{"formula": "CsH3PO3F", "sg": "P21/c", "xc": "HSE", "calculated least direct gap [eV]": 8.55, "calculated band gap with spin-orbit coupling [eV]": 8.49}
{"formula": "largely disordered Zn3Zr/a-ZrO2 stack, interfacial oxygen 4.5 nm⁻²", "xc": "r2SCAN with HSE06 band edges", "remark": "a learned potential made the glass; doubtful", "hole barrier [eV]": 4.095}
{"formula": "BaPbCl4", "sg": "P4/mmm", "xc": "r²SCAN", "hole mass (harmonic mean over directions) [m_e]": 1.507, "shear modulus (Hill average) [GPa]": 12.21, "Young's modulus (Hill average) [GPa]": 33.03, "elastic constant C11 [GPa]": 53.90, "elastic constant C12 [GPa]": 33.79}
{"formula": "CaCuHg2F8", "sg": "P-1", "xc": "r²SCAN", "nearest neighbours (Cu–F) [Å]": 1.88, "nearest neighbours (Hg–F) [Å]": 2.26, "nearest neighbours (Ca–F) [Å]": 2.27}
{"formula": "PdAu3Sn6", "sg": "P3m1", "case": "(0001)-plane biaxial strain: -2.4%", "xc": "r2SCAN+rVV10", "remark": "doubtful: the average over energy may be far from the value at the Fermi level itself, and can even change the other way", "density of states within about 0.2 eV of the Fermi level [states/eV per atom]": 0.409}
{"formula": "BiSbTe3", "sg": "R3m", "xc": "HSE", "calculated band gap [eV]": 0.64}
{"formula": "Mn12SiP3", "sg": "P1", "xc": "r²SCAN", "mean Bader charge (Mn) [e]": 0.41, "mean Bader charge (Si) [e]": -0.89, "mean Bader charge (P) [e]": -1.36}
{"formula": "Mg2TaVO6", "sg": "R3", "case": "temperature: 300, grain: 50", "xc": "HSE", "remark": "without scattering by spins", "lattice thermal conductivity in its best direction at 300 K by the Boltzmann equation in HSE06 [W/(m K)]": 4.18, "mean lattice thermal conductivity with one isotope of each element at 300 K by the Boltzmann equation in HSE06 [W/(m K)]": 4.06, "lattice thermal conductivity along a at 300 K by the Boltzmann equation in HSE06 [W/(m K)]": 4.18, "lattice thermal conductivity along b at 300 K by the Boltzmann equation in HSE06 [W/(m K)]": 4.18, "lattice thermal conductivity along c at 300 K by the Boltzmann equation in HSE06 [W/(m K)]": 3.80}